1. CuAlSeS in I212121, no. 24, Mg substituting for Al, in the growth environment that most promotes this defect: r²SCAN with HSE06 band edges energy of defect formation with the Fermi level at the gap centre 0.02 eV
2. InSiTe in R-3m, no. 166: r²SCAN+rVV10 maximum phonon frequency 420 1/cm, ⟨ωph⟩ 173 1/cm, Debye characteristic temperature from the first moment of the phonon spectrum 331 K, largest phonon band gap 37 1/cm, zero-point energy 32.1 meV atom⁻¹, specific heat at constant volume at 298 K 0.256 J g⁻¹ K⁻¹
3. Tm3Fe4Ge4 in Immm, no. 71: r²SCAN average volume per atom 17.1 Å³/atom
4. Rh3Se2 in C2/c, no. 15: r²SCAN per-atom electron population of the occupied Rh(4d) states 8.2, EF-referenced center of mass of the occupied Rh 4d partial DOS -2.57 eV, per-atom electron population of the occupied Se(4p) states 4.1, EF-referenced center of mass of the occupied Se 4p partial DOS -5.25 eV
5. ordered Hf2Mo0.5W0.5Si2 in P4/m, no. 83: r²SCAN+SOC formation energy from the elements -0.78 eV/atom
6. TiNb5C4 in C2/m, (100) surface: the study of adsorption in HSE06+D4 (starting from r²SCAN's structures) H adsorption energy (HSE06+D4) -1.32 eV, N adsorption energy (HSE06+D4) -4.53 eV, HSE06-D4 adsorption energy of H relative to that of N 3.21 eV
7. Mg2TiO4 in P4122, no. 91: r²SCAN dominant Raman mode frequency 729 1/cm, percentage contribution of the strongest mode to the total integrated Raman intensity 22, Raman scattering efficiency of the most intense mode 110 ×10⁻⁹ per cm per sr, Raman efficiency summed over all modes 480 ×10⁻⁹ per cm per sr, average high-frequency dielectric constant ε∞ 3.79
8. Ba3Gd2O7 in I4/mmm, (105) surface, ending in half a plane of Ba over BaGd2O2 and, on the other side, ending in half a plane of Ba over 5 O: r²SCAN avg. surface energy γs 0.79 J/m^2, mean direction-averaged surface stress (tensile positive) -0.4 N/m
9. Ti3AlB4 in Pmmm, no. 47: r²SCAN formation energy from the elements -0.91 eV/atom
10. Hf2VIr3(20-25) surface in R-3m, no. 166: r²SCAN workfunction 3.69 eV
11. HfCoBN in P4/nmm, no. 129: r²SCAN distance between the nearest boron and nitrogen atoms 1.52 angstrom, distance between the nearest cobalt and boron atoms 2.02 angstrom, distance between the nearest hafnium and nitrogen atoms 2.21 angstrom
12. Zr5CoBi3 in P63/mcm, no. 193: r²SCAN Vzz(Co) 1.34 ×10²¹ V/m², EFG asymmetry parameter η at the Co site 0.22, Co quadrupolar coupling magnitude 13.6 MHz, highest nuclear quadrupole resonance frequency of cobalt 2.91 MHz, Vzz(Bi) -19.9 ×10²¹ V/m², EFG asymmetry parameter η at the Bi site 0.69
13. ordered K0.5Na0.5PbF3 in P21/c, no. 14: r²SCAN distance between the nearest sodium and fluorine atoms 2.27 angstrom, distance between the nearest lead and fluorine atoms 2.38 angstrom, distance between the nearest potassium and fluorine atoms 2.58 angstrom
14. Gd2ZnO4(100) surface in C2/m, no. 12, O termination above O and Gd: r²SCAN specific surface energy 0.70 J/m^2
15. InP0.967N0.033 in P63mc, random alloy: r²SCAN+rVV10 formation energy from the elements -0.33 eV/atom
16. Ni2FePdO6(0001) surface in R3, no. 146, Ni termination above 3 O: r²SCAN workfunction 5.31 eV
17. LaRu2SiAs in I4mm, no. 107: PBEsol N(E) within ~0.2 eV of EF 0.451 states/eV per atom, GH 85.76 GPa, Hill Young's modulus EH 213.8 GPa, elastic stiffness coefficient c11 270.8 GPa, elastic stiffness coefficient c12 117.2 GPa, elastic stiffness coefficient c13 83.78 GPa
18. Zr6FeCo5(010) surface in Cmmm, no. 65, thickness t = 20.0 Å: r²SCAN N(E) within ~0.2 eV of EF 0.579 states/eV per atom, spin polarization around the Fermi energy 23.54 %, maximum site-projected spin moment 1.572 μ_B
19. Ru3Ir2Co7 in P3m1: r²SCAN average volume per atom 12.3 Å³/atom
20. ThNBr in P4/nmm: r²SCAN (remark: without LO-TO splitting) highest Γ-point phonon frequency 581 1/cm
21. Cs3SrMn2F9 in P-3m1, no. 164: r²SCAN+U per-atom electron population of the occupied Cs(5p) states 5.9, centroid of the occupied Cs 5p PDOS (E_VBM = 0) -6.87 eV, per-atom electron population of the occupied Mn(3d) states 5.1, centroid of the occupied Mn 3d PDOS (E_VBM = 0) -1.48 eV, per-atom electron population of the occupied F(2p) states 5.8, centroid of the occupied F 2p PDOS (E_VBM = 0) -3.42 eV
22. Nb2Fe in I4/mcm, no. 140: r²SCAN average volume per atom 15.9 Å³/atom
23. ordered ZnGa0.5Al0.5 in C2/m, no. 12, pressurized to 16 GPa: PBEsol average volume per atom 13.4 Å³/atom
24. KTP-type KSnO(PO4), Al substituting for Sn, Wyckoff position 4a (0.25, 0.75, 0.8): r²SCAN with HSE06 band edges photoluminescence linewidth at 300 K for recombination of a conduction-band electron with the defect in charge state 0 0.64 eV